First-principles data

KNaZnTe2 (C2/c) was studied in r2SCAN + SOC, where its r2SCAN E_g w/ SOC equals 2.23 eV.
Within r2SCAN+rVV10, Li2H4TeO6 (C2/c) is found to have a mean atomic volume of 8.2 Å³ per atom.
FeLi2O14P4V (No. 1) was studied in r2SCAN+U, where its valence band edge splitting ΔE_v between spin channels equals 1.61 eV and its absolute difference between majority- and minority-spin CBM energies equals 1.63 eV.
Within r2SCAN+U+rVV10, Cl5KMnSn (No. 15) is found to have an E above hull of 83 meV per atom, a theoretical density of 2.69 g cm⁻³ and a heat of formation with spin-orbit effects included of -1.541 eV/atom.